crystal	theory	remark	result
I41/a SrMoO4(001) on Cmcm Ta3N5(110)	r2SCAN+rVV10 with HSE06 band edges	-	barrier height for holes going from SrMoO4 to Ta3N5 -2.75 eV; barrier height for electrons going from Ta3N5 to SrMoO4 0.200 eV
palmierite-type Ba3P2O8(0001) on rhombohedral Bi2Te2S(0001)	r2SCAN+rVV10 with HSE06 band edges	-	barrier height for holes going from Ba3P2O8 to Bi2Te2S -0.30 eV
orthorhombic Bi2SiO5(100) on kesterite-type Cu2ZnSnS4(100), fit 2	r2SCAN+rVV10 with HSE06 band edges	-	barrier height for holes going from Bi2SiO5 to Cu2ZnSnS4 -2.09 eV; barrier height for electrons going from Cu2ZnSnS4 to Bi2SiO5 0.323 eV
monoclinic Ba2TiO4(001) on stannite-type Ag2ZnSnS4(110)	r2SCAN+rVV10 with HSE06 band edges	-	barrier height for holes going from Ba2TiO4 to Ag2ZnSnS4 -1.37 eV; barrier height for electrons going from Ag2ZnSnS4 to Ba2TiO4 3.07 eV
tetragonal BaAl2Te4(100) on hexagonal CdSe(10-10)	r2SCAN+rVV10 with HSE06 band edges	-	barrier height for holes going from BaAl2Te4 to CdSe 0.14 eV; barrier height for electrons going from CdSe to BaAl2Te4 0.70 eV
orthorhombic CaTiO3(010) on hexagonal CuScO2(11-20)	r2SCAN+rVV10 with HSE06 band edges	-	barrier height for holes going from CaTiO3 to CuScO2 -1.57 eV; barrier height for electrons going from CuScO2 to CaTiO3 -1.30 eV
hexagonal InN(11-20) on hexagonal MoS2(0001)	r2SCAN+rVV10 with HSE06 band edges	-	barrier height for holes going from InN to MoS2 0.06 eV; barrier height for electrons going from MoS2 to InN -0.70 eV
C2/c Ta2O5(110) on P4/nmm SnO(001)	r2SCAN+rVV10 with HSE06 band edges	-	barrier height for holes going from Ta2O5 to SnO -2.34 eV; barrier height for electrons going from SnO to Ta2O5 2.10 eV
tetragonal Si3Ge(112) [diamond structure (110)] on tetragonal AlGaAs2(112) [zincblende (110)]	r2SCAN+rVV10 with dielectric-dependent hybrid r2SCAN band edges	not checked against measurements	barrier height for holes going from Si3Ge to AlGaAs2 0.44 eV; barrier height for electrons going from AlGaAs2 to Si3Ge -0.61 eV
rhombohedral BiFeO3(11-20) on orthorhombic CaTiO3(001)	r2SCAN+rVV10 with HSE06 band edges	-	barrier height for holes going from BiFeO3 to CaTiO3 0.98 eV; barrier height for electrons going from CaTiO3 to BiFeO3 0.43 eV
monoclinic VS4(11-1) on hexagonal BaAgSb(11-20)	r2SCAN+rVV10 with HSE06 band edges	-	barrier height for holes going from VS4 to BaAgSb -0.943 eV; barrier height for electrons going from BaAgSb to VS4 0.261 eV
SiO2(101) (P43212) on monoclinic Gd3BiO3(100)	r2SCAN+rVV10 with HSE06 band edges	4f levels left out	barrier height for holes going from SiO2 to Gd3BiO3 -6.13 eV; barrier height for electrons going from Gd3BiO3 to SiO2 0.84 eV
C2/m HgCdO2(100) on P63mc GaN(10-10)	r2SCAN+rVV10 with HSE06 band edges	-	barrier height for holes going from HgCdO2 to GaN 0.49 eV; barrier height for electrons going from GaN to HgCdO2 -0.86 eV
hexagonal GaN(11-20) on orthorhombic BiNbO4(010)	r2SCAN+rVV10 with HSE06 band edges	-	barrier height for holes going from GaN to BiNbO4 1.52 eV
trigonal BaSb2O6(10-12) on orthorhombic Sc2S3(001)	r2SCAN+rVV10 with HSE06 band edges	-	barrier height for holes going from BaSb2O6 to Sc2S3 -2.36 eV; barrier height for electrons going from Sc2S3 to BaSb2O6 0.58 eV
tetragonal HgCdTe2(001) [zincblende (100)] on cubic BaZrO3(100)	r2SCAN+rVV10 with HSE06 band edges	-	barrier height for holes going from HgCdTe2 to BaZrO3 1.95 eV; barrier height for electrons going from BaZrO3 to HgCdTe2 -2.29 eV